Simulation summary

Formula & Space group & System & Functional & Remark & Result \\
\hline
Mo$_{2}$Fe$_{3}$Ni & No. 194 & - & r²SCAN+SOC & - & orbital contribution to the Mo magnetic moment with spins oriented along the a axis -0.003 μB \\
Na$_{2}$Cr$_{3}$Te$_{2}$Se$_{4}$ & No. 12 & - & r²SCAN & - & magnetic moment 0.75 Bohr magnetons per atom \\
GeAs2Te4 & R-3m & holes & HSE06+SOC & - & thermoelectric power (TEP) at 600 K with doping of 1e+19 per cubic centimetre 322 μV K⁻¹; thermoelectric power (TEP) at 600 K with doping of 1e+20 per cubic centimetre 198 μV K⁻¹; thermoelectric power (TEP) at 600 K with doping of 1e+21 per cubic centimetre 70 μV K⁻¹ \\
ordered Mo$_{0.5}$W$_{0.5}$Al$_{5}$ & No. 149 & 1/1 superlattice & EAM (force field) & - & average volume per atom 17.0 Å3/atom \\
Pr$_{2}$ThS$_{5}$ & No. 62 & at a temperature of 300 K & r²SCAN & - & phonon thermal conductivity in the a direction inside one 100 nm grain 1.4 W m⁻¹ K⁻¹; single-grain lattice thermal conductivity κ$_{l}$ (b axis, 100 nm grain) 1.9 W m⁻¹ K⁻¹; lattice thermal conductivity κ$_{L}$ of an individual 100 nm crystallite along the c axis 1.7 W m⁻¹ K⁻¹ \\
Hg$_{3}$SbI$_{3}$ & No. 6 & - & TASK & - & effective mass of electrons 0.09 m0 \\
Ba$_{2}$VSe$_{4}$ & No. 11 & - & r²SCAN+rVV10 & - & vib. free energy (50 K) 23 meV per atom; vib. free energy (100 K) 16 meV per atom; vib. free energy (200 K) -12 meV per atom; vib. free energy (298 K) -50 meV per atom; vib. free energy (600 K) -213 meV per atom; vib. free energy (1000 K) -488 meV per atom \\
rhombohedral AgInO$_{2}$(01-12) on top of tetragonal Ga$_{2}$Te$_{5}$(101) & - & - & r²SCAN+rVV10 with HSE06 band edges & - & valence band step from Ga$_{2}$Te$_{5}$ to AgInO$_{2}$ -1.20 eV; conduction band step from Ga$_{2}$Te$_{5}$ to AgInO$_{2}$ -1.08 eV \\
AuGaO2 & R-3m & - & r²SCAN+SOC & The undoped crystal's own electrons and holes change the coefficient by 10 μV/K or more up to 10¹⁸ per cm³ at 300 K, up to 10²⁰ at 600 K and up to 10²⁰ at 900 K, and the second set's often at heavier doping and lower temperature too. Those values hang on the gap, and on giving electrons and holes the same relaxation time. r2SCAN usually makes a gap too narrow. HSE06 gives these bands a gap of 0.94 eV & n$_{i}$(300 K) 5.8e+17 per cm³; n$_{i}$(600 K) 1e+19 per cm³; n$_{i}$(900 K) 3.7e+19 per cm³ \\
Pd5Si2 & C2/c & at 8 GPa & PBEsol & - & N(E) within ~0.4 eV of E$_{F}$ 0.323 states/eV per atom \\
CdAs$_{2}$ & No. 33 & at a temperature of 300 K & r²SCAN+rVV10 & - & frequency below which phonons contribute 50% of κ$_{L}$ in 100 nm grains 37 cm⁻¹; frequency below which phonons contribute 90% of κ$_{L}$ in 100 nm grains 100 cm⁻¹ \\
Ag3Au2Bi2 & C2/m & - & r²SCAN & - & resistivity × MFP, worst axis 21.5 ×10⁻¹⁶ Ω m² \\
Y$_{3}$MgAl$_{8}$ & No. 156 & - & r²SCAN & - & average net Bader charge per Y atom 1.38 e; average net Bader charge per Mg atom 1.51 e; average net Bader charge per Al atom -0.71 e \\
Ta$_{4}$W$_{2}$Mo$_{3}$ & No. 164 & - & HSE06 & - & calculated band gap E$_{g}$ 0.00 eV \\
Mg$_{2}$Rh$_{5}$GeP$_{2}$ & No. 127 & - & r²SCAN & - & resistivity × MFP, worst axis 36.6 ×10⁻¹⁶ Ω m² \\
Rb2LiGaBi2 & Ibam & - & r²SCAN+rVV10 shifted to the HSE06 gap & - & refractive index for 589 nm light polarised parallel to the a-axis 4.38; refractive index at 589 nm for light polarized along b 3.36; refractive index at 589 nm for light polarized along c 4.67 \\